First-principles data

formula, space group, functional, S11 + S12 at 0 K [1/TPa], elastic compliance S13 at 0 K [1/TPa], elastic compliance S33 at 0 K [1/TPa]
Ba2H3Br, P-3m1, r²SCAN, 14.3, -4.55, 23.7